Calculations on beta-potassium chromate with r²SCANh yield an E_f of -2.05 eV atom⁻¹. In the lab, K2CrO4 (Pnma) shows a formation enthalpy of -1390.3 kJ/mol (orthorhombic, 298 K).

With r²SCAN+U, we obtain for CrVO3 in P1 an a-axis electron effective mass of 7.0 m₀ and an effective mass of electrons at an angle of 2° to the crystallographic c axis of 38 m₀.

With r²SCAN+rVV10, we obtain for tetragonal iron antimonate (FeSbO4) in No. 109 (biaxially strained by +2.4% in the (001) plane, cell otherwise fixed) a maximum local spin moment of 4.037 μ_B.

Calculations on monoclinic C12H12Cl2N4O4Pd in No. 9 with r²SCAN+rVV10 yield an atomic volume of 10.8 Å³ per atom.